Computed values

Compound	Space group	Functional	Formation energy [eV per atom]
monoclinic CaGe$_{4}$O$_{9}$	C2, monoclinic	DFT-r2SCAN	-2.06